Calculated properties

| compound | symmetry | system | theory | remark | result |
|---|---|---|---|---|---|
| La3Ag2In2 | C2/m | - | r2SCAN | - | ħω_p (intraband, unscreened) 2.22 eV; minimum Drude plasma frequency over polarization directions 1.88 eV; lowest plasmon frequency 11.03 eV; plasmonic quality factor −ε$_{1}$/ε$_{2}$ at 633 nm 0.34; absorptance averaged over the solar spectrum in the opaque limit 43 %; visible transmittance T$_{vis}$ at a film thickness of 10 nm 34 % |
| GaInNa$_{2}$S$_{4}$ | I$\bar{4}$ | keeping the Na$_{2}$InGaSe$_{4}$ lattice | AK13 | - | calculated minimum direct energy gap 3.395 eV |
| Fe2ZrO5 | Cmcm | neutral O vacancy (next to 3 Fe and 1 Zr), 48-atom cell | HSE06 | doubtful | calculated largest gap near E$_{F}$ 1.113 eV |
| Ba$_{2}$CuGe$_{2}$Si | Fmmm | - | r2SCAN | - | volume per atom 26 Å³/atom |